Calculated properties

ordered V2CS0.5Se0.5 (P-6m2) was studied in MACE-MPA-0 (machine-learned potential), where its elastic constant C44 equals 101.7 GPa, its Poisson's ratio (Hill average) equals 0.240, its longitudinal speed of sound in a polycrystal equals 6.734 km/s, its transverse speed of sound in a polycrystal equals 3.937 km/s and its elastic Debye temperature equals 576.7 K.